{"formula": "C₄H₈N₂O", "sg": "P2₁/c", "xc": "r²SCAN+rVV10", "energy spacing of the two uppermost valence bands [eV]": 0.00}
{"formula": "Ba₂Pd(PO₄)₂", "sg": "C2/m", "xc": "hybrid DFT (HSE06)", "calculated minimum direct band gap [eV]": 3.60, "calculated E_g (with SOC) [eV]": 3.58}
{"formula": "Li₂Zn₂AsP", "sg": "Cm", "case": "-1.2% uniaxial strain along [100]", "xc": "r²SCANh", "calculated band gap E_g [eV]": 1.79}
{"formula": "YSc3O6", "sg": "P21/m", "case": "O vacancy, site 2e at 0.47 0.25 0.1", "xc": "hybrid DFT (HSE06)", "remark": "further charges may be stable", "double donor level (+/2+) above E_v [eV]": 3.43, "double donor level (+/2+) below E_c [eV]": 0.84, "donor level (0/+) above E_v [eV]": 3.97, "donor level (0/+) below E_c [eV]": 0.30}
{"formula": "AgZn₃InS₅", "sg": "P1", "case": "Li_Zn defect, site 1a at 0.5 0.34 0.01, in the growth that favours it most", "xc": "r²SCAN with HSE06 band edges", "remark": "further charges may be stable", "defect formation energy at the valence band maximum (q = +1) [eV]": 1.51, "defect formation energy at the valence band maximum (q = 0) [eV]": 1.00, "defect formation energy at the valence band maximum (q = -1) [eV]": 1.26}
{"formula": "ZrNbNiP", "sg": "P2₁/m", "xc": "DFT (r2SCAN)", "second-order elastic constant C11 [GPa]": 350, "second-order elastic constant C12 [GPa]": 123, "second-order elastic constant C13 [GPa]": 111, "second-order elastic constant C22 [GPa]": 321, "second-order elastic constant C23 [GPa]": 151, "second-order elastic constant C33 [GPa]": 282}
{"formula": "PbCd₄Se₅", "sg": "R3m", "xc": "TPSS", "remark": "doubtful", "harmonic average of the effective mass of holes over crystal directions [m0]": 0.862}
{"formula": "Ru(Se₂O₅)(SeO₄)", "sg": "Cc", "xc": "DFT (r2SCAN)", "average on-site plus induced spin moment μ_s per Ru [μB]": 2}
{"formula": "aluminum orthoarsenate", "sg": "P2₁", "xc": "DFT (LDA)", "calculated band gap E_g [eV]": 4.19}
{"formula": "BaPdAuBi₂", "sg": "P2₁/m", "xc": "r²SCAN+rVV10", "enthalpy of formation [eV per atom]": -0.65}
{"formula": "Mg₂Co₅GaSi₂", "sg": "P4/mbm", "xc": "DFT (r2SCAN)", "Si 3p orbital occupancy per atom": 3.2, "occupied Si 3p band center relative to the Fermi level [eV]": -4.61}
{"formula": "Ba2Al7Sn", "sg": "P-4m2", "xc": "PET-OMat-S (machine-learned potential)", "lowest optical phonon frequency at Γ (imaginary shown as negative) [cm⁻¹]": 61.56}
{"formula": "NaAgO₂", "sg": "Pmmm", "xc": "RPA@r²SCAN", "enthalpy of formation [eV per atom]": -0.70}
{"formula": "Mg₂RuGa₆", "sg": "P-3m1", "xc": "DFT (r2SCAN)", "average volume per atom [Å3/atom]": 17.1}
{"formula": "LaPd₅(10-13) slab", "sg": "P6/mmm", "xc": "DFT (PBEsol)", "surface formation energy [J/m2]": 1.70}
{"formula": "CsKSeS", "sg": "P3m1", "xc": "DFT (PBEsol)", "C33 [GPa]": 19.75, "C44 [GPa]": 10.02, "Poisson's ratio (Voigt–Reuss–Hill average)": 0.286, "longitudinal sound speed in the polycrystalline material [km/s]": 2.890, "shear sound speed (polycrystalline) [km/s]": 1.582, "Debye temperature from elastic constants [K]": 158.4}
{"formula": "La₄NiPt₂", "sg": "C2/m", "xc": "DFT (r2SCAN)", "second-order elastic constant C46 [GPa]": -1.3}
{"formula": "bismuth selenide iodide", "sg": "Pnma", "xc": "r²SCAN and r²SCAN+rVV10", "clamped-ion dielectric permittivity ε(∞)": 9.25, "ionic permittivity": 25.6, "refraction index": 3.04, "n_max − n_min": 0.633, "reflectivity below the band gap": 0.255, "electronic contribution to the polarizability [Å³ per formula unit]": 17.3}
{"formula": "FeTc₂F₈", "sg": "P-1", "xc": "r²SCAN+U", "enthalpy of formation [eV per atom]": -2.36}
{"formula": "cubic RbBr(100) on a hexagonal WSe₂(0001) substrate", "xc": "r²SCAN+rVV10", "interface separation energy [J/m2]": 0.230, "shortest interatomic distance across the interface [angstrom]": 3.63, "dipole-induced potential shift at the interface [eV]": -0.166}
{"formula": "HgCd₄Te₅", "sg": "R3m", "xc": "r²SCAN+rVV10", "ρ_calc [g cm⁻³]": 6.18, "energy relative to competing phases [meV/atom]": 2, "E_coh [eV per atom]": 2.30}
{"formula": "SrIrGe₃", "sg": "I4mm", "case": "+0.75% uniaxial strain along [110]", "xc": "MACE-MPA-0 (machine-learned potential)", "total energy per atom referenced to zero strain [meV/atom]": 0.281, "uniaxial normal stress (compression negative) [GPa]": 0.576}
{"formula": "GaAl₂PAs₂", "sg": "I-4m2", "case": "-1% uniaxial strain along [001]", "xc": "DFT (PBEsol)", "lowest optical phonon frequency at Γ (imaginary shown as negative) [cm⁻¹]": 79.75, "lattice thermal conductivity at room temperature, averaged over x, y and z [W/mK]": 28.38, "lattice thermal conductivity κ_⊥ (normal to c) at room temperature [W/mK]": 31.74, "orientation-averaged phonon thermal conductivity at room temperature for isotopically pure material [W/mK]": 28.77}
{"formula": "SrAu₂MgSn", "sg": "I-4m2", "xc": "PET-MAD-S 1.6 (machine-learned potential)", "average volume per atom [Å3/atom]": 24.1}
{"formula": "FrReBr₆", "sg": "C2/c", "xc": "r²SCAN+rVV10", "density of states at the Fermi level [per eV per atom]": 0.55}
{"formula": "AuInSnTe₄", "sg": "I-4", "xc": "hybrid DFT (HSE06)", "enthalpy of formation [eV per atom]": -0.28}
{"formula": "YZrSbO₆", "sg": "P-31c", "xc": "DFT (r2SCAN)", "calculated band gap E_g [eV]": 4.27}
{"formula": "Ba₃Y₂NpO₉", "sg": "Immm", "xc": "r²SCAN+U", "minimum neptunium–oxygen bond distance d_min [angstrom]": 2.05, "minimum yttrium–oxygen bond distance d_min [angstrom]": 2.15, "minimum barium–oxygen bond distance d_min [angstrom]": 2.88}
{"formula": "tetragonal Ag₂ZnSnS₄(103) on a rhombohedral MgB₉N(01-15) substrate", "xc": "r²SCAN+rVV10", "interface separation energy [J/m2]": 2.58, "shortest interatomic distance across the interface [angstrom]": 1.85, "dipole-induced potential shift at the interface [eV]": 0.770}
{"formula": "MgIrAuZn", "sg": "Pmmm", "xc": "DFT (r2SCAN)", "real permittivity ε′ at 633 nm": -2.4, "imaginary part of the relative permittivity at 633 nm": 19}
{"formula": "monoclinic BIT(010) slab", "case": "terminated by 2 O, with 2 O and O beneath, from the bulk band edges", "xc": "hybrid DFT (HSE06)", "surface ionization potential [eV]": 7.23}
{"formula": "Er₂Zn₁₇", "sg": "R-3m", "xc": "DFT (r2SCAN)", "bulk elastic modulus [GPa]": 97}